| formula | space group | case | functional | δIS (Ir, rel. to Ir metal) [mm/s] |
|---|---|---|---|---|
| YAlIrO₆ | P3̄1c, #163 | 193Ir nuclear gamma resonance (NGR) spectrum | r²SCAN | 0.86 |
| Hf₃MnIr₂ | P4/mmm, #123 | 193Ir nuclear gamma resonance (NGR) spectrum | r²SCAN | 1.42 |
| Ti₂IrB₂ | P4/mbm, #127 | 193Ir nuclear gamma resonance (NGR) spectrum | r²SCAN | 1.28 |
| Mg₂Ir₂Ge | Immm, #71 | 193Ir nuclear gamma resonance (NGR) spectrum | r²SCAN | 0.78 |
| Ca3IrAl3Si2 | P-62m | 193Ir Mössbauer spectrum | r²SCAN | 0.64 |